| compound | space group | method | result |
|---|---|---|---|
| VNiSi | C2/m | HSE06 | conventional cell volume (12 atoms) 144.5 Å³; volume per atom 12.04 Å³ |
| monoclinic Mg3ZnSe3Te | Cm, no. 8 | HSE06 | conventional cell volume 435.3 Å³; number of formula units Z 2; volume per atom 27.20 Å³ |
| cubic NbWCo4 | F-43m, no. 216 | PBEsol | volume of the conventional unit cell 286.5 Å³; number of atoms in the cell 24; volume per atom 11.94 Å³ |
| GaSb | P42/mnm | PBEsol | unit cell volume 240.5 Å³; number of atoms in the cell 8 |
| Cu2O | C2/m | r²SCAN+U+rVV10 | unit cell volume (Z = 24) 931.0 Å³ |
| cubic NiCu | Pm-3m, no. 221 | LDA | volume of the unit cell (2 atoms) 20.98 Å³ |
| orthorhombic Cs4Na2Li2TeSe3 | Fmm2, no. 42 | WC | volume of the conventional unit cell 1557 Å³; number of formula units Z 4; volume per atom 32.44 Å³ |
| Ta | P6/mmm | r²SCAN | volume of the unit cell (7 atoms) 130.6 Å³ |